Crystal & Space group & Theory & Result \\
\hline
tetragonal K3NaIn4Te8 & P422, tetragonal & DFT-r2SCAN & unit cell volume 549.9 Å³; number of formula units Z 1 \\
hexagonal Ni3Cd & P63/mmc, hexagonal & DFT-PBEsol & unit cell volume (8 atoms) 99.08 Å³ \\
monoclinic K3EuP2S8 & P21, monoclinic & r2SCAN+rVV10 & unit cell volume 706.7 Å³; number of atoms in the cell 28 \\
tetragonal KLiSe & P4/nmm, tetragonal & PET-OMAD-S (machine-learned potential) & unit cell volume (6 atoms) 142.6 Å³; volume per atom 23.77 Å³ \\